Simulation summary

AsMgPd5 [P4/mmm, #123]; MACE-MPA-0 (machine-learned potential); volume of the unit cell: 113.0 Å³; number of atoms in the cell: 7; volume per atom: 16.15 Å³
PbBeZn2Te4 [P3m1]; HSE06; volume of the unit cell: 245.8 Å³; number of atoms in the cell: 8
CaSnGe2Se4 [P4/mmm]; r²SCAN+rVV10; volume of the conventional unit cell (Z = 1): 194.1 Å³
GeMg2O4Sn [Cm, #8]; LDA; unit cell volume: 193.5 Å³; number of formula units Z: 2
Bi3AlS6 [R3m]; r²SCAN+D3(BJ); volume of the unit cell (hexagonal axes, 30 atoms): 720.3 Å³
fluorite-type AuGa2; PBEsol; cell volume (12 atoms): 225.0 Å³
Ba2NO3Ta [I4mm, #107]; r²SCAN+rVV10; unit cell volume (14 atoms): 226.5 Å³
Cr3Mo5 [P4/mmm, #123]; PBEsol; volume of the conventional unit cell (Z = 1): 110.8 Å³
BiSe4Ta [I41/a, #88]; HSE06; unit cell volume: 658.3 Å³; number of atoms in the cell: 24
BeMgMo2N4 [P3m1, #156]; r2SCAN; conventional cell volume: 77.76 Å³; number of formula units Z: 1; volume per atom: 9.720 Å³
CoO2Pd delafossite; PET-OMat-S (machine-learned potential); cell volume (hexagonal axes): 126.1 Å³; number of formula units Z: 3
BNaO2 [R-3c, #167]; r2SCAN; volume of the unit cell (hexagonal axes, Z = 18): 773.3 Å³
NaCl-type ClCs; LAK; volume of the unit cell: 337.7 Å³; number of atoms in the cell: 8
NbO7Y3 [Cmcm, #63]; PBEsol; volume of the unit cell (44 atoms): 563.4 Å³
Al4InN5 [R-3m]; PET-OMat-S (machine-learned potential); volume of the unit cell (hexagonal axes): 278.9 Å³; number of formula units Z: 3
Hg4O4Si [I41/a, #88]; r2SCAN; unit-cell volume: 641.5 Å³; number of atoms in the cell: 36
Ni3Ti-type HfPt3; r2SCAN; volume of the conventional unit cell (Z = 4): 257.4 Å³
NaCa3Zr4N8 [R-3m]; r2SCAN; volume of the unit cell (hexagonal axes): 635.5 Å³; number of atoms in the cell: 48
Hf2IrSi2 [P4/mbm, #127]; PET-MAD-S 1.6 (machine-learned potential); conventional cell volume (Z = 2): 161.4 Å³; volume per atom: 16.14 Å³
α-Ge; PBEsol; conventional cell volume: 182.7 Å³; number of atoms in the cell: 8
Sc2TiCoC3 [P4/mmm]; PBEsol; unit-cell volume: 81.41 Å³; number of atoms in the cell: 7; volume per atom: 11.63 Å³
Ag3Br4Li [Pm-3m, #221]; r²SCAN+rVV10; unit cell volume (8 atoms): 185.5 Å³
cubic SeZn; PBE; volume of the unit cell (Z = 4): 188.4 Å³; volume per atom: 23.55 Å³
YScGa [P4/nmm]; vdW-DF-cx; unit cell volume: 139.6 Å³; number of formula units Z: 2
Au3InLi6 [P21/m, #11]; r2SCAN; volume of the conventional unit cell: 321.4 Å³; number of atoms in the cell: 20
Sc4MgCl [P-6m2]; r²SCAN+rVV10; unit cell volume: 135.3 Å³; number of atoms in the cell: 6
La2PdPtGe4Si2 [P4mm]; PBEsol; conventional cell volume: 191.1 Å³; number of atoms in the cell: 10; volume per atom: 19.11 Å³
AgCo6Rh3Ru4 [Pm, #6]; PBEsol; conventional cell volume: 176.5 Å³; number of atoms in the cell: 14; volume per atom: 12.61 Å³
SrSe2 [I4/mmm]; PET-MAD-S 1.6 (machine-learned potential); unit cell volume: 182.9 Å³; number of formula units Z: 2
Lu3S2Se2 [P-1, #2]; MACE-MPA-0 (machine-learned potential); volume of the unit cell (7 atoms): 169.0 Å³
Ba2NpRb3Te6 [C2/m, #12]; r²SCAN+rVV10; unit-cell volume: 1020 Å³; number of formula units Z: 2
As2BaHg2O8 [P-1, #2]; r2SCAN; unit cell volume (Z = 1): 185.8 Å³; volume per atom: 14.29 Å³